Simulation summary

[r²SCAN+SOC] TlBS2 in R-3m, electrons: Seebeck coefficient at 900 K (doping 1e+18 per cm³) = -678 μV/K, Seebeck coefficient at 900 K (doping 1e+19 per cm³) = -479 μV/K, Seebeck coefficient at 900 K (doping 1e+20 per cm³) = -280 μV/K, Seebeck coefficient at 900 K (doping 1e+21 per cm³) = -81 μV/K
[r²SCAN+SOC] NdS2Tl in R-3m, mobile holes (h⁺): Seebeck coefficient at 900 K (doping 1e+18 per cm³) = 520 μV/K, Seebeck coefficient at 900 K (doping 1e+19 per cm³) = 324 μV/K, Seebeck coefficient at 900 K (doping 1e+20 per cm³) = 151 μV/K
[HSE06+SOC] ZrRh3B in Pm-3m, holes: Seebeck coefficient at 900 K (doping 1e+18 per cm³) = 0 μV/K, Seebeck coefficient at 900 K (doping 1e+19 per cm³) = 4 μV/K, Seebeck coefficient at 900 K (doping 1e+20 per cm³) = 41 μV/K, Seebeck coefficient at 900 K (doping 1e+21 per cm³) = 117 μV/K
[r²SCAN+SOC] N2OSrW in P1, mobile electrons (remark: The undoped crystal's own electrons and holes change the coefficient by 10 μV/K or more up to 10¹⁹ per cm³ at 900 K, and the second set's often at heavier doping and lower temperature too. Those values hang on the gap, and on giving electrons and holes the same relaxation time. r2SCAN usually makes a gap too narrow. HSE06 gives these bands a gap of 1.41 eV): Seebeck coefficient at 900 K (doping 1e+18 per cm³) = -294 μV/K, Seebeck coefficient at 900 K (doping 1e+19 per cm³) = -451 μV/K, Seebeck coefficient at 900 K (doping 1e+20 per cm³) = -272 μV/K, Seebeck coefficient at 900 K (doping 1e+21 per cm³) = -85 μV/K